First-principles data

Calculations on NaAg2AcF8 [I422] with r2SCAN yield an Ag 4d PDOS per atom integrated over occupied states of 9.3, a centre of gravity of the occupied Ag 4d states with respect to the top of the valence band of -2.37 eV, an Ac 6d PDOS per atom integrated over occupied states of 0.8, a centre of gravity of the occupied Ac 6d states with respect to the top of the valence band of -3.52 eV, an Ac 5f PDOS per atom integrated over occupied states of 0.4 and a centre of gravity of the occupied Ac 5f states with respect to the top of the valence band of -3.05 eV.

With r2SCAN, we obtain for Sr3ScRhO6 [R-3c] a Sc 3d PDOS per atom integrated over occupied states of 1.3, a centre of gravity of the occupied Sc 3d states with respect to the top of the valence band of -3.40 eV, a Rh 4d PDOS per atom integrated over occupied states of 7.3, a centre of gravity of the occupied Rh 4d states with respect to the top of the valence band of -2.47 eV, an O 2p PDOS per atom integrated over occupied states of 5.1 and a centre of gravity of the occupied O 2p states with respect to the top of the valence band of -3.12 eV.

Calculations on Ru2GeSi [P4/mmm] with r2SCAN yield a Si 3p PDOS per atom integrated over occupied states of 2.5 and an occupied Si 3p band centre relative to EF of -5.36 eV.

With r2SCAN, we obtain for BiF₁₅Zr₃ [P1̄] a Bi 6s PDOS per atom integrated over occupied states of 1.9, a centre of gravity of the occupied Bi 6s states with respect to the top of the valence band of -6.14 eV, a Bi 6p PDOS per atom integrated over occupied states of 0.8, a centre of gravity of the occupied Bi 6p states with respect to the top of the valence band of -4.15 eV, a Zr 4d PDOS per atom integrated over occupied states of 1.4 and a centre of gravity of the occupied Zr 4d states with respect to the top of the valence band of -3.64 eV.